Computed values

According to r2SCAN+rVV10, K4(O2)F2 in C2/m has a volume of the unit cell of 290.4 Å³ and a number of atoms in the cell of 16.